First-principles data

At the DFT (r2SCAN) level, the 119Sn Mössbauer spectrum of Ca2Pt4Sn3Sb [P-4m2] shows a mean isomer shift against CaSnO3 or SnO2 of 1.68 mm/s.
At the DFT (r2SCAN) level, the 119Sn Mössbauer spectrum of Sr2IrAu3Sn4 [P-4m2] shows a mean isomer shift against CaSnO3 or SnO2 of 1.90 mm/s.
At the r2SCAN+rVV10 level, the 119Sn Mössbauer spectrum of Sn2TeS3 [C2/m] shows a mean isomer shift against CaSnO3 or SnO2 of 1.28 mm/s.
According to DFT (r2SCAN), the 119Sn Mössbauer effect in Sn4Mn6YGe2 [P6/mmm, no. 191] has a mean isomer shift against CaSnO3 or SnO2 of 1.98 mm/s.
At the DFT (r2SCAN) level, the 119Sn Mössbauer effect in Sn6Ni5Mg4 [R3m, no. 160] shows a mean isomer shift against CaSnO3 or SnO2 of 1.79 mm/s.
According to DFT (r2SCAN), the 119Sn Mössbauer effect in SnO (tin(II) oxide) [P212121, no. 19] has a mean isomer shift against CaSnO3 or SnO2 of 2.63 mm/s.
At the DFT (r2SCAN) level, the 119Sn Mössbauer effect in Sn2CuBa [Cmcm, no. 63] shows a mean isomer shift against CaSnO3 or SnO2 of 2.07 mm/s.
At the r2SCAN+rVV10 level, the 119Sn Mössbauer effect in Sn3K2Cl8 [C2/m, no. 12] shows a mean isomer shift against CaSnO3 or SnO2 of 4.21 mm/s.
According to DFT (r2SCAN), the 119Sn Mössbauer effect in Sn4Au2Pd [R-3m, no. 166] has a mean isomer shift against CaSnO3 or SnO2 of 2.35 mm/s.
According to DFT (r2SCAN), the 119Sn Mössbauer effect in Sn2NiSr [Pnma, no. 62] has a mean isomer shift against CaSnO3 or SnO2 of 1.98 mm/s.
According to DFT (r2SCAN), the 119Sn Mössbauer effect in Sn6Co6Ti [P6/mmm, no. 191] has a mean isomer shift against CaSnO3 or SnO2 of 1.65 mm/s.
At the r2SCAN+rVV10 level, the 119Sn Mössbauer effect in Sn6PoSe5 [C2/m, no. 12] shows a mean isomer shift against CaSnO3 or SnO2 of 3.63 mm/s.